Simulation summary

Crystal	Symmetry	Method	Bulk modulus [GPa]
antiperovskite La<sub>3</sub>InN	-	r²SCAN	69
CaYPd<sub>4</sub>	F-43m, no. 216	r²SCAN	118